LiY₂RuO₆ (#12), at 5 gigapascals; HLE17; highest spin magnetic moment among all atomic sites: 2.088 Bohr magnetons
SrCoTeO5 (C2/c), (010) surface, 9.4 Å film; HISS; highest spin magnetic moment among all atomic sites: 2.625 Bohr magnetons
antifluorite lithium oxide, As(O), substitution level 1/16; MN15-L (remark: doubtful: the run may have ended in a false, metastable or unconverged electronic or spin state); highest spin magnetic moment among all atomic sites: 0.322 Bohr magnetons
Sr₂RuAlO₆ (#225), (001)-plane biaxial strain: +1%; r²SCAN (remark: not the ground state); highest spin magnetic moment among all atomic sites: 1.967 Bohr magnetons; elastic strain energy: 2.235 meV/atom; half-trace of the in-plane stress tensor (compression negative): 3.317 GPa
MoRuIrO6 (P3m1); HSE06; highest spin magnetic moment among all atomic sites: 1.792 Bohr magnetons
MnZnGa₄O₈ (#216), (111)-plane biaxial strain: -2%; HSE06; highest spin magnetic moment among all atomic sites: 4.511 Bohr magnetons
CdCo₂F₆ (#162); TASK; highest spin magnetic moment among all atomic sites: 2.794 Bohr magnetons
PrSCl (#129), [110], [001] shear strain component = +3.6%; PBEsol+SOC; highest spin magnetic moment among all atomic sites: 1.879 Bohr magnetons; maximum absolute site-resolved orbital moment m_orb: 1.471 Bohr magnetons